Simulation summary

hexagonal Zn₃In intermetallic (P6₃/mmc) by HSE06 (remark: doubtful: it includes the strain energy of another functional's geometry) -> E_form 0.11 eV per atom
HfSi3C4 (R3m) by PBEsol -> lowest ω_opt(Γ) (< 0 if imaginary) 48.31 1/cm
CaCoZnGa2 (P4/mmm) by r2SCAN -> net magnetization 0.13 T, DOS spin polarization at E_F 74 %
CsRbHOCl (P1) by MACE-MPA-0 (machine-learned potential) -> lowest ω_opt(Γ) (< 0 if imaginary) 37.98 1/cm
GdTi0.75Sc0.25O3 (Pnma), random alloy by r²SCAN+U -> mixing energy 3.2 meV atom⁻¹, Ω (regular solution model) 0.085 eV per shared site, net spin moment m_s 1.25 μB/atom, volumetric mass density 6.97 g/cm³, relative volume of mixing ΔV_mix/V_Vegard 0.0 %
trigonal Hf₃Co₃Cu₄ intermetallic (P3m1), constrained to the Ti₃Co₃Cu₄ lattice by PBEsol -> magnetic moment per atom 0.45 μB/atom
orthorhombic Sc₅Co₂Al₄ intermetallic (Pbam) by r2SCAN -> shear elastic modulus 61.1 GPa, Young's modulus 150 GPa, Poisson's ratio 0.22, volumetric mass density 3.83 g/cm³, B 89.9 GPa, elastic anisotropy (universal index) 0.20
Rh2CrGe (Fm-3m) by r2SCAN -> net magnetization 0.86 T, DOS spin polarization at E_F 91 %
NiAuO2 (P63/mmc) by r²SCAN+U -> average interband ε₂ between 800 and 2500 nm 6.5
Ba3Sc2Cu2O5S2 (I4/mmm), +1% biaxial strain in the (110) plane, other dimensions held by PBEsol -> hole effective mass (harmonic mean over directions) 1.173 m_0, ΔE vs. the undeformed cell 1.863 meV atom⁻¹, mean in-plane normal stress in the tension-positive convention 2.084 GPa
(100)-oriented monoclinic AsRu₆Ta₆Te₂₃ surface (Cm) by RPBE -> adsorption energy of CO calculated with the RPBE functional -0.01 eV
rhombohedral AlMgNaO₁₂S₃ (R3c) by r2SCAN -> mean Na Bader volume 9.3 Å³, mean Mg Bader volume 4.3 Å³, mean Al Bader volume 3.3 Å³, mean S Bader volume 3.4 Å³, mean O Bader volume 15.7 Å³
Mg2RuGe (P63/mmc) by r2SCAN -> plasma frequency ω_p 4.89 eV, rms Fermi velocity ⟨v_F²⟩^(1/2) 5.48 ×10⁵ m/s, product of resistivity and mean free path 12.4 ×10⁻¹⁶ Ω m², ω_p,min 3.26 eV, plasma frequency along the direction where it is highest 5.53 eV, product of bulk resistivity and mean free path (ρ_0λ) along the optimal axis 10.9 ×10⁻¹⁶ Ω m²
monoclinic zinc tin oxide (Zn₂Sn₃O₈) (C2/m) by r2SCAN -> electron Fröhlich coupling constant 1.33, binding energy of the electron polaron 81 meV, e⁻ polaron eff. mass 0.33 m_0, hole Fröhlich parameter α_h 4.64, polaronic binding energy of a hole 303 meV, mean longitudinal optical phonon energy 60 meV
rhombohedral B₃₆CMg₃Si₉ (R3m), at 300 kelvin by r2SCAN -> isochoric volumetric heat capacity 2.24 MJ/(m³ K)
CsNa2Gd2(BO3)(PO4)2 (Cmcm) by r2SCAN -> hull distance 0.0 meV atom⁻¹, cohesive energy per atom 5.81 eV per atom, volumetric mass density 4.33 g/cm³
monoclinic rubidium antimonide (RbSb₂) (C2/m) by HSE06 -> high-frequency dielectric constant ε_∞ 7.73, refraction index 2.78, birefringence Δn 0.887, sub-gap reflectivity R 0.222, clamped-ion polarisability 19.8 Å³ per formula unit
cubic F₃Mg₃N (Pm-3m), free holes by r²SCAN+SOC -> thermopower at 300 K for a doping level of 1e+18 cm⁻³ 675 μV/K, thermopower at 300 K for a doping level of 1e+19 cm⁻³ 477 μV/K, thermopower at 300 K for a doping level of 1e+20 cm⁻³ 283 μV/K, thermopower at 300 K for a doping level of 1e+21 cm⁻³ 115 μV/K
orthorhombic hafnium manganese germanide (Hf₂Mn₃Ge₄) (Fmmm) by r2SCAN -> E_form -0.35 eV per atom
tetragonal BiGe₅La₈ (I-4), neutral Ge-site vacancy (site 1 of 2), 28-atom host supercell by PBEsol -> D(E) averaged from about 0.4 eV below to about 0.4 eV above E_F 0.832 states/eV per atom
monoclinic strontium rhodium titanium oxide (Sr₄RhTi₃O₁₂) (C2/m) by r2SCAN -> local magnetic moment on Rh 0.48 μ_B
orthorhombic rubidium lanthanum mercury sulfide (RbLaHgS₃) (Cmcm) by r²SCAN+rVV10 -> mean Rb Bader volume 28.3 Å³, mean La Bader volume 20.9 Å³, mean Hg Bader volume 23.4 Å³, mean S Bader volume 33.0 Å³
tetragonal strontium platinum titanium oxide (Sr₄PtTi₃O₁₂) (P4/m), at 300 kelvin by r2SCAN -> third-order force as a percentage of the second-order force for classical thermal displacements 14, percent of heat-carrying phonon scattering due to four-phonon processes 15
tetragonal Mn₃FeNi₂ intermetallic (P4/mmm), ε_biax = +3% in the (110) plane by LDA -> D(E) averaged from about 0.2 eV below to about 0.2 eV above E_F 1.112 states/eV per atom, spin polarization near the Fermi level 13.01 %, maximum atom-resolved spin moment 3.330 μ_B